Computed values

Within DFT (r2SCAN), BaBS3 (space group P1) is found to have a net magnetic moment of 0.00 μB per formula unit. CsRbOsCl<sub>4</sub>Br<sub>2</sub> (space group I-4m2, #119) was studied in MS-PBEl (remark: another spin order may be lower), where its total spin moment per formula unit equals 2.00 μB.